formula  symmetry  case  lab value  theory  remark  result
BaPbHf2O6  Imm2  -  -  DFT-PBEsol  -  wavenumber of the lowest-lying optical phonon at the Brillouin zone centre (negative if imaginary) 14.31 1/cm; orientation-averaged linear thermal expansion coefficient αL(300 K) 5.043 ppm/°C; average Grüneisen parameter at 300 K 0.928; Cp at 300 K 209.7 J/(mol K); entropy at 298.15 K 274.4 J/(mol K); average high-frequency dielectric constant 5.381
Rh5ZnGa4  P4/mmm  -  -  DFT (r2SCAN)  -  energy above the convex hull 15 meV per atom; E_coh 4.72 eV per atom; DOS(EF) 0.18 per eV per atom; band value of the electronic specific heat coefficient 4.3 mJ/(mol K²); density 10.6 g/cm3
CuAgS3  C2  -  -  PBEsol+DMFT  -  Sommerfeld constant 7.055 mJ/(mol K²)
TlGdAgTe3  Cmcm  -  -  r2SCAN+rVV10  -  energy above the convex hull 62 meV per atom; E_coh 3.67 eV per atom; DOS(EF) 0.51 per eV per atom; band value of the electronic specific heat coefficient 7.26 mJ/(mol K²); density 7.66 g/cm3; formation energy per atom including spin-orbit coupling -0.767 eV per atom
Y5Sb4Se  I4/mmm  -  -  r2SCAN+rVV10  -  energy above the convex hull 15 meV per atom; E_coh 5.10 eV per atom; DOS(EF) 0.22 per eV per atom; band value of the electronic specific heat coefficient 5.2 mJ/(mol K²); density 5.90 g/cm3; formation energy per atom including spin-orbit coupling -1.537 eV per atom
K3NaNi2Cl9  P-3m1  -  -  r2SCAN+U  -  energy above the convex hull 79 meV per atom; DOS(EF) 0.23 per eV per atom; band value of the electronic specific heat coefficient 8.0 mJ/(mol K²); density 2.65 g/cm3
ScIr2B2  I4/mmm  -  -  DFT (r2SCAN)  -  energy above the convex hull 47 meV per atom; E_coh 6.90 eV per atom; DOS(EF) 0.34 per eV per atom; band value of the electronic specific heat coefficient 4.00 mJ/(mol K²); density 12.17 g/cm3; formation energy per atom including spin-orbit coupling -0.754 eV per atom
La12Co6Pt  Im-3  -  -  DFT (r2SCAN)  -  energy above the convex hull 122 meV per atom; E_coh 4.35 eV per atom; DOS(EF) 0.88 per eV per atom; band value of the electronic specific heat coefficient 39.5 mJ/(mol K²); density 7.28 g/cm3; formation energy per atom including spin-orbit coupling -0.076 eV per atom
alpha-NaAlO2  R-3m  -  NaAlO2 (Pna21): heat capacity 73.3 J/(mol K) (298 K)  DFT (r2SCAN)  -  constant-volume heat capacity (Cv, 50 K) 2.8 J/(mol K); constant-volume heat capacity (Cv, 100 K) 18.0 J/(mol K); constant-volume heat capacity (Cv, 200 K) 52.0 J/(mol K); constant-volume heat capacity (Cv, 298 K) 71.2 J/(mol K); constant-volume heat capacity (Cv, 600 K) 91.2 J/(mol K); constant-volume heat capacity (Cv, 1000 K) 96.4 J/(mol K)
TiLiAu  I4mm  -  -  PBEsol+DMFT  not the ground state  Sommerfeld constant 10.581 mJ/(mol K²)
LaVGe3  P6_3/mmc  -  -  DFT (r2SCAN)  -  energy above the convex hull 0.0 meV per atom; E_coh 4.69 eV per atom; DOS(EF) 0.12 per eV per atom; band value of the electronic specific heat coefficient 1.45 mJ/(mol K²); density 6.86 g/cm3
Co7O2(AsO6)(AsO4)  Imma  -  -  r2SCAN+U  -  constant-volume heat capacity (Cv, 50 K) 46 J/(mol K); constant-volume heat capacity (Cv, 100 K) 155 J/(mol K); constant-volume heat capacity (Cv, 200 K) 315 J/(mol K); constant-volume heat capacity (Cv, 298 K) 399 J/(mol K); constant-volume heat capacity (Cv, 600 K) 485 J/(mol K); constant-volume heat capacity (Cv, 1000 K) 508 J/(mol K)
Ta2Al5Ge5  Cmcm  -  -  DFT (r2SCAN)  -  energy above the convex hull 99 meV per atom; E_coh 4.56 eV per atom; DOS(EF) 0.19 per eV per atom; band value of the electronic specific heat coefficient 5.5 mJ/(mol K²); density 6.73 g/cm3; formation energy per atom including spin-orbit coupling -0.124 eV per atom
VGe2  P6_222  -1% isotropic strain within the (0001) plane  -  PBEsol+DMFT  -  Sommerfeld constant 8.214 mJ/(mol K²)
V2Ir3Sn  P4/mmm  -  -  PBEsol+DMFT  -  Sommerfeld constant 15.426 mJ/(mol K²)
Zr4PdAu  P4/mmm  -  -  PBEsol+DMFT  -  Sommerfeld constant 7.518 mJ/(mol K²)
Ir  R-3m  -  Ir (fcc, Fm-3m): standard entropy 36.4 J/(mol K) (298 K)  DFT (r2SCAN)  -  entropy at 298.15 K 36.71 J/(mol K)
Na5Tm4Si4O16F  I-4  -  -  DFT (r2SCAN)  -  vibrational entropy S_vib at T = 50 K 36 J/(mol K); vibrational entropy S_vib at T = 100 K 150 J/(mol K); vibrational entropy S_vib at T = 200 K 393 J/(mol K); vibrational entropy S_vib at T = 298 K 594 J/(mol K); vibrational entropy S_vib at T = 600 K 1026 J/(mol K); vibrational entropy S_vib at T = 1000 K 1386 J/(mol K)
NiRuIr2  Pmmm  -  -  DFT (r2SCAN)  -  energy above the convex hull 33 meV per atom; E_coh 6.30 eV per atom; DOS(EF) 0.99 per eV per atom; band value of the electronic specific heat coefficient 9.32 mJ/(mol K²); density 17.14 g/cm3; formation energy per atom including spin-orbit coupling -0.014 eV per atom
Mn3B2  P4/mbm  -  -  DFT (r2SCAN)  -  energy above the convex hull 78 meV per atom; E_coh 4.71 eV per atom; DOS(EF) 0.58 per eV per atom; band value of the electronic specific heat coefficient 6.85 mJ/(mol K²); density 7.00 g/cm3
NbCo3Ti2  P4/mmm  -  -  PBEsol+DMFT  -  Sommerfeld constant 17.502 mJ/(mol K²)
CuH  P63mc  -  -  DFT (r2SCAN)  -  constant-volume heat capacity (Cv, 50 K) 14.2 J/(mol K); constant-volume heat capacity (Cv, 100 K) 20.8 J/(mol K); constant-volume heat capacity (Cv, 200 K) 24.4 J/(mol K); constant-volume heat capacity (Cv, 298 K) 28.0 J/(mol K); constant-volume heat capacity (Cv, 600 K) 39.2 J/(mol K); constant-volume heat capacity (Cv, 1000 K) 45.2 J/(mol K)
Ba2La4Sb3N2  I4/mmm  -  -  r2SCAN+rVV10  -  energy above the convex hull 59 meV per atom; E_coh 5.00 eV per atom; DOS(EF) 0.28 per eV per atom; band value of the electronic specific heat coefficient 7.2 mJ/(mol K²); density 5.96 g/cm3; formation energy per atom including spin-orbit coupling -1.423 eV per atom
Sr2RhTiO6  C2/m  -  -  DFT (r2SCAN)  -  energy above the convex hull 0.0 meV per atom; E_coh 5.74 eV per atom; DOS(EF) 0.29 per eV per atom; band value of the electronic specific heat coefficient 6.9 mJ/(mol K²); density 5.87 g/cm3
Hf2MoCu  Fm-3m  -  -  DFT (r2SCAN)  -  energy above the convex hull 70 meV per atom; E_coh 5.66 eV per atom; DOS(EF) 0.64 per eV per atom; band value of the electronic specific heat coefficient 6.04 mJ/(mol K²); density 12.32 g/cm3; formation energy per atom including spin-orbit coupling -0.098 eV per atom
Fe7Pt  Im-3m  -  -  DFT (r2SCAN)  -  vibrational entropy S_vib at T = 50 K 10.4 J/(mol K); vibrational entropy S_vib at T = 100 K 54.4 J/(mol K); vibrational entropy S_vib at T = 200 K 148.8 J/(mol K); vibrational entropy S_vib at T = 298 K 218.4 J/(mol K); vibrational entropy S_vib at T = 600 K 351.2 J/(mol K); vibrational entropy S_vib at T = 1000 K 452.0 J/(mol K)
Sc4Hf2Zr  Immm  -  -  DFT (r2SCAN)  -  energy above the convex hull 54 meV per atom; E_coh 4.89 eV per atom; DOS(EF) 0.82 per eV per atom; band value of the electronic specific heat coefficient 13.51 mJ/(mol K²); density 6.29 g/cm3; formation energy per atom including spin-orbit coupling 0.045 eV per atom
WI6  P-31m  -  -  r2SCAN+rVV10  -  E_coh 2.54 eV per atom; DOS(EF) 0.06 per eV per atom; band value of the electronic specific heat coefficient 1.05 mJ/(mol K²); density 6.16 g/cm3; formation energy per atom including spin-orbit coupling -0.097 eV per atom
Co5Ga3Ge2  Cmcm  -  -  DFT (r2SCAN)  -  energy above the convex hull 56 meV per atom; E_coh 4.09 eV per atom; DOS(EF) 0.52 per eV per atom; band value of the electronic specific heat coefficient 12.1 mJ/(mol K²); density 8.35 g/cm3
TiCo  Pnma  -  -  PBEsol+DMFT  -  Sommerfeld constant 5.284 mJ/(mol K²)
Ti2Sn  P6_3/mmc  -  -  PBEsol+DMFT  -  Sommerfeld constant 2.103 mJ/(mol K²)
LaAu5Ga2  Immm  -  -  DFT (r2SCAN)  -  energy above the convex hull 28 meV per atom; E_coh 3.83 eV per atom; DOS(EF) 0.35 per eV per atom; band value of the electronic specific heat coefficient 6.56 mJ/(mol K²); density 13.06 g/cm3; formation energy per atom including spin-orbit coupling -0.497 eV per atom